## monoclinic Rb2BaP2O6 [C2/m, no. 12]
r2SCAN shifted to the HSE06 gap results
threshold energy for direct absorption of 1 per micrometer: 6.42 eV
calculated E_onset − E_g: 0.42 eV
threshold energy for direct absorption of 10 per micrometer: 7.05 eV
589 nm absorption coefficient due to k-conserving transitions: 0.00 per μm
limiting efficiency of a 0.5-micrometre-thick solar cell based on the direct absorption spectrum: 0.0 %

## rhombohedral La2MgTiO6 [R-3, no. 148]
r2SCAN shifted to the HSE06 gap results
threshold energy for direct absorption of 1 per micrometer: 5.08 eV
calculated E_onset − E_g: 0.11 eV
threshold energy for direct absorption of 10 per micrometer: 5.25 eV
589 nm absorption coefficient due to k-conserving transitions: 0.00 per μm
limiting efficiency of a 0.5-micrometre-thick solar cell based on the direct absorption spectrum: 0.0 %